According to r²SCAN shifted to the HSE06 gap, TlInF<sub>6</sub> (P-31c, no. 163) has a refractive index at long wavelengths of 1.56, an electronic permittivity of 2.43, a refractive index at 589 nm of 1.58, a birefringence at long wavelengths of 0.014, a birefringence at 589 nm of 0.015 and a Abbe number of 43.

According to r2SCAN, the (0001) Sc<sub>4</sub>P<sub>3</sub>Te surface (P6<sub>3</sub>/mmc, no. 194) has a surface energy of 1.00 J/m².

According to r2SCAN, a dilute Ag solute in TaGe2 (P6222) (remark: it replaces Ge) has a heat of solution at saturation of 0.90 eV and a change of volume of 3.6 Å³ per solute atom.

At the r²SCAN+rVV10 level, KScSiSe<sub>4</sub> (P2<sub>1</sub>/m, no. 11) shows a field gradient Vzz (K) of 0.82 ×10²¹ V/m², a field gradient's asymmetry (K) of 0.70, a quadrupole coupling size (K) of 1.20 MHz, a highest NQR line (K) of 0.648 MHz, a field gradient Vzz (Sc) of -3.00 ×10²¹ V/m² and a field gradient's asymmetry (Sc) of 0.87.

According to r2SCAN, FeNi (Pmma, no. 51) has an interband ε2 (0.5 eV) of 11, an interband ε2 (0.75 eV) of 15, an interband ε2 (1 eV) of 18, an interband ε2 (1.25 eV) of 17, an interband ε2 (1.5 eV) of 23 and an interband ε2 (2 eV) of 28.

At the r2SCAN level, Gd<sub>2</sub>Pt<sub>4</sub>ZnSi<sub>3</sub> (P-4m2, no. 115) shows a states at Fermi level with spin-orbit coupling of 0.45 per eV per atom.

According to r2SCAN, the (031) ZrVMo surface (Imma, no. 74) has a surface energy of 2.53 J/m².

At the HSE06 level, Y<sub>2</sub>Pt<sub>2</sub>Ni (Immm, no. 71) shows a formation energy of -1.04 eV per atom.

At the HSE06 level, TlHg2InBr4 (P1) shows a computed band gap of 2.18 eV.

According to r2SCAN, Zn<sub>3</sub>Se<sub>2</sub>Te (Imm2, no. 44) (under biaxial strain of -3% in the (001) plane) has a lowest optical phonon at the zone centre (negative if imaginary) of 56.91 cm⁻¹, a mean electronic relative permittivity of 6.955 and a long-wavelength refractive index (mean over directions) of 2.637.

At the r2SCAN level, Mg<sub>2</sub>Co<sub>3</sub>Ga (R-3m, no. 166) (under biaxial strain of +1% in the (0001) plane) shows a lowest optical phonon at the zone centre (negative if imaginary) of 143.6 cm⁻¹.

At the r²SCAN+rVV10 level, amorphous Si26As14Ge12Te48 (remark: a learned potential made the glass; this method failed its lab check; its conductivities tend to be low) shows a Allen-Feldman thermal conductivity (600 K) of 0.133 W/(m K).